First-principles data

According to r2SCAN with HSE06 band edges, Ni on Mg's site in MgSb2O4 [P42/mbc] (in the growth that favours it most) has a ΔE$_{f}$(q = +2) with the Fermi energy at the VBM of -0.18 eV, a ΔE$_{f}$(q = +1) with the Fermi energy at the VBM of -0.59 eV, a ΔE$_{f}$(q = 0) with the Fermi energy at the VBM of 0.08 eV, a ΔE$_{f}$(q = -1) with the Fermi energy at the VBM of 3.76 eV and a ΔE$_{f}$(q = -2) with the Fermi energy at the VBM of 7.70 eV. At the DFT-r2SCAN level, Ba$_{7}$H$_{12}$I$_{2}$ [P$\bar{6}$] shows a number of electrons in occupied 5p states per Ba atom of 6.0, a centroid of the occupied Ba 5p PDOS (E$_{VBM}$ = 0) of -11.71 eV, a number of electrons in occupied 1s states per H atom of 1.7, a centroid of the occupied H 1s PDOS (E$_{VBM}$ = 0) of -0.91 eV, a number of electrons in occupied 5p states per I atom of 5.7 and a centroid of the occupied I 5p PDOS (E$_{VBM}$ = 0) of -2.26 eV. According to r2SCAN+rVV10, C$_{13}$H$_{12}$ClNO$_{2}$ [P$\bar{1}$] has a hydrostatic pressure coefficient of the energy gap of -133 meV/GPa, a calculated change in band gap per unit volumetric strain of 1.45 eV, a calculated derivative of the smallest direct gap with respect to ln V of 1.68 eV and a bulk modulus of 10.9 GPa. According to r2SCAN+rVV10, Pm-3m Ti3AlN(100) on I41/amd ZrSiO4(110) (remark: this method failed a lab check: work of separation) has a W$_{sep}$ of 1.54 J/m2. According to DFT-PBEsol, silver replacing rhodium (Ag$_\text{Rh}$) in cubic Laves phase Rh$_{2}$Yb (1 in 16) has a spin polarization near the Fermi level of -23.33 % and a maximum spin magnetic moment on a single atom of 0.237 μ_B. At the DFT-r2SCAN level, Co$_{2}$InSc$_{3}$ [P4/mmm] shows an E$_{f}$ of -0.41 eV/atom. At the DFT-r2SCAN level, GaN$_{5}$Si$_{3}$ [P2$_{1}$] shows a ρ$_{calc}$ of 3.88 g/cm^3, an energy relative to competing phases of 141 meV atom⁻¹ and a cohesive energy of 5.53 eV/atom. At the DFT-r2SCAN level, Tl2NpO6 [Pbcn] shows an E$_{f}$ of -1.70 eV/atom. At the DFT-r2SCAN level, Ag$_{3}$AuIn$_{8}$ [Ibam] shows an E$_{f}$ of -0.08 eV/atom. According to DFT-HSE06, C2H2O4Pb [P212121] has a calculated smallest direct band-gap energy E$_{g}$,dir of 5.23 eV, a calculated E$_{g}$^SOC of 4.71 eV and a calculated lowest direct bandgap including spin-orbit interaction of 4.73 eV. According to DFT-PBEsol, ordered Na$_{0.5}$Li$_{2.5}$H$_{2}$At [C222] has a lowest optical phonon frequency at Γ (imaginary shown as negative) of 47.98 cm^-1, an average ε$_{∞}$ of 4.969 and a mean long-wavelength refractive index of 2.229. According to DFT-r2SCAN, Ga$_{4}$Ir$_{2}$ScZr [Amm2] has an E$_{f}$ of -0.78 eV/atom. According to r2SCAN+SOC, hole carriers in MgSnTm [I4/mmm] (remark: The undoped crystal's own electrons and holes change the coefficient by 10 μV/K or more up to 10²⁰ per cm³ at 300 K, up to 10²¹ at 600 K and up to 10²¹ at 900 K, and the second set's often at heavier doping and lower temperature too. Those values hang on the overlap, and on giving electrons and holes the same relaxation time. r2SCAN can close a real gap. In the DFT code and without spin-orbit coupling, HSE06 gives these bands no gap) has a Seebeck coefficient at 600 K and a carrier concentration of 1e+18 cm⁻³ of 4 μV K⁻¹, a Seebeck coefficient at 600 K and a carrier concentration of 1e+19 cm⁻³ of 4 μV K⁻¹, a Seebeck coefficient at 600 K and a carrier concentration of 1e+20 cm⁻³ of 4 μV K⁻¹ and a Seebeck coefficient at 600 K and a carrier concentration of 1e+21 cm⁻³ of 6 μV K⁻¹. According to r2SCAN shifted to the HSE06 gap, HoK$_{2}$S$_{4}$Sc [P2/m] (remark: 4f levels left out) has a direct absorption edge (α = 1 μm⁻¹) of 3.71 eV, a calculated absorption onset relative to the band gap of 0.74 eV, a direct absorption edge (α = 10 μm⁻¹) of 3.84 eV, an α at 589 nm (direct transitions only) of 0.00 per μm and an ideal solar cell efficiency for a 0.5 μm thick absorber with direct absorption only of 1.2 %. At the DFT-r2SCAN level, MoTa$_{5}$W$_{6}$ [Immm] shows an optical dielectric constant (real part, 633 nm) of -4.3 and an optical dielectric constant (imaginary part, 633 nm) of 19. According to DFT-r2SCAN, Cu$_{2}$InRuSc$_{4}$ [R$\bar{3}$m] has a free-carrier plasma frequency of 3.98 eV, a Fermi velocity v$_{F}$ (rms) of 4.43 ×10⁵ m/s, a ρ·λ of 14.4 ×10⁻¹⁶ Ω m², an ω$_{p}$,min of 3.41 eV, a highest plasma frequency ω$_{p}$ in any direction of 4.24 eV and a ρ$_{0λ}$ along the best axis of 12.7 ×10⁻¹⁶ Ω m².